DFT results

* AgCaLiPdSb2 (R3m): r2SCAN+rVV10, from the optical spectrum plasma energy of the free electrons 4.59 eV